DFT results

Compound, Symmetry, Case, Method, Remark, Result
CeAg2UO2Se2, P4mm, -, DFT (r2SCAN), -, EFG tensor eigenvalue V_zz for Ag -1.84 ×10²¹ V/m²; EFG asymmetry parameter η at the Ag site 0.46; EFG tensor eigenvalue V_zz for O -0.48 ×10²¹ V/m²; EFG asymmetry parameter η at the O site 0.29; abs(C_Q) for O 0.296 MHz; highest O NQR frequency 0.087 MHz
Cr₂FeIr₉, #123, -, DFT (r2SCAN), -, density of states at the Fermi energy including spin-orbit interaction 0.76 per eV per atom; SOC-corrected cohesive energy 5.95 eV atom⁻¹
niobium gallium carbide, #166, -, DFT (r2SCAN), -, V/N 15 Å³ per atom
CsAg₂Te₂, #129, -, DFT (r2SCAN), +0.55 eV on another face, r²SCAN relative adsorption energy ΔΔE_ads(COOH − HCOO) 0.07 eV
(O₂)Bi₂F₆, #64, -, r2SCAN+rVV10, -, convex hull distance ΔE_hull 107 meV per atom; E_coh 3.65 eV atom⁻¹; volumetric mass density 6.20 g/cm3; E_form (SOC) -1.934 eV atom⁻¹
chalcopyrite Ga2AsP, I-42d, O on P's site, r2SCAN with HSE06 band edges, -, charge-state transition level (0/+1) referenced to the VBM 1.07 eV; charge-state transition level (0/+1) under the CBM 0.98 eV; charge-state transition level (-1/0) referenced to the VBM 1.43 eV; charge-state transition level (-1/0) under the CBM 0.62 eV
Ir₃Sn₂Ge₂, #12, -, DFT (r2SCAN), -, calculated band gap 0.0 eV
β-Al₀.₂₅Ga₁.₇₅O₃–β-Al₀.₂₅In₀.₅Ga₁.₂₅O₃ heterointerface grown on β-Al₀.₇₅In₀.₅Ga₀.₇₅O₃(010), -, -, a dielectric-dependent hybrid+SOC, this method failed a lab check: barrier for holes, E_v(β-Al₀.₂₅Ga₁.₇₅O₃) - E_v(β-Al₀.₂₅In₀.₅Ga₁.₂₅O₃) -0.0652 eV